Task: estimate the r²SCAN+rVV10 result for GdCsSiS4 [#19] (at 300 K).
Answer: frequency below which heat is carried in 100 nm grains (50%) 43 cm-1 and frequency below which heat is carried in 100 nm grains (90%) 148 cm-1

When TiS2 (P-3m1) is measured, the formation enthalpy is -407.1 kJ/mol, or -1.406 eV/atom (hexagonal, 298 K).
Q: What does r²SCAN+D3 give for 1T-titanium disulfide?
A: The energy of formation is -1.50 eV/atom.

Task: estimate the SevenNet-l3i5 (machine-learned potential) result for Ag2Ni3Co5 [#38].
Answer: shear modulus (Hill average) 26.50 GPa, Young's modulus (Hill average) 75.39 GPa, Poisson's ratio (Hill average) 0.422, longitudinal speed of sound in a polycrystal 4.634 km/s, transverse speed of sound in a polycrystal 1.699 km/s and elastic Debye temperature 248.0 K

Task: estimate the r²SCAN+rVV10 result for ScAlN2(010) [wurtzite (10-10)] with a trigonal SiO2(10-11) overlayer, coincidence cell 4.
Answer: work of separation 1.86 J/m², shortest distance across 1.71 Å and interface dipole 1.64 eV

Task: estimate the hybrid DFT (HSE06) result for RuNaO2 [#12].
Answer: sizes of the largest moments within atomic spheres (Ru) 0.68 μB

Q: What does r²SCAN with HSE06 band edges give for C on S's site in Al4C2SeS [I-4]?
A: The emission width at 300 K (hole capture at charge -2) is 0.38 eV.

Q: What does r²SCAN+rVV10 give for K2AuP [Cmcm]?
A: The rms displacement at 298 K (P, a) is 0.158 Å, the rms displacement at 298 K (P, b) is 0.112 Å and the rms displacement at 298 K (P, c) is 0.133 Å.

Task: estimate the r²SCAN+rVV10 result for amorphous Si68Li21Y11 oxide (remark: a learned potential made the glass).
Answer: density 2.709 g/cm³, Young's modulus 70.841 GPa, mean coordination of the cations 4.150, mean bond length 1.791 Å and formation energy -2.997 eV/atom

Q: What does DFT (r2SCAN) give for LaInO [P4/nmm]?
A: The shear modulus is 14.8 GPa, the Young's modulus is 40.9 GPa, the Poisson ratio is 0.38, the density is 6.25 g/cm³, the hydrostatic bulk modulus is 57.3 GPa and the universal anisotropy index is 6.2.

Q: What does DFT (r2SCAN) give for ordered Mg0.25Zn0.75Ni [#123] (remark: metallic, and in good metals electrons carry most of the heat)?
A: The bulk over shear modulus is 2.28, the longitudinal sound speed is 5.44 km/s, the transverse sound speed is 2.87 km/s, the mean sound speed is 3.20 km/s, the Debye temperature is 417 K and the minimum lattice thermal conductivity is 1.2 W/(m K).

Q: What does DFT (r2SCAN) give for GdLa3O4Br4 [#99]?
A: The Neel temperature is 1.6 K, the mean field temperature is 4.1 K, the Curie Weiss temperature is -5.0 K, the magnon bandwidth is 0.30 meV and the fastest magnon speed is 0.13 km/s.

Q: What does r²SCAN+rVV10 give for a-Si-B-Y-O (cation ratio Si:B:Y = 36:35:29) (remark: a learned potential made the glass)?
A: The Cahill-Pohl minimum thermal conductivity at 300 K is 1.0 W/(m K), the Cahill-Pohl minimum thermal conductivity at high temperature is 1.1 W/(m K), the longitudinal speed of sound is 5.26 km/s and the transverse speed of sound is 2.94 km/s.